First-principles data

Compound  Space group  Theory  EFG V_zz (Mn) [×10²¹ V/m²]  Electric field gradient asymmetry η at the manganese nucleus  Mn quadrupolar coupling constant C_Q (absolute value) [MHz]  Highest Mn NQR frequency [MHz]  EFG V_zz (Co) [×10²¹ V/m²]  Electric field gradient asymmetry η at the cobalt nucleus
V8Mn2Co  C2/m  r²SCAN  0.77  0.83  6.14  1.67  1.39  0.29